r2SCAN gives Al₂AuBaGe in I4mm an unscreened intraband plasma energy of 3.85 eV, a minimum unscreened plasma energy over polarizations of 1.96 eV, a lowest plasmon energy of 12.54 eV, a fraction of incident sunlight absorbed by an opaque specimen of 45 %, a visible light transmittance of a 10 nm film of 19 % and a hyperbolic bandwidth of 0.00 eV.
r2SCAN with HSE06 band edges gives N on the S site in AGGS (AgGaGeS₄) in I4̄ a number of singly occupied orbitals in the +2 charge state of 1, a number of singly occupied orbitals in the +1 charge state of 0.00, a number of singly occupied orbitals in the 0 charge state of 1 and a number of singly occupied orbitals in the -1 charge state of 0.00.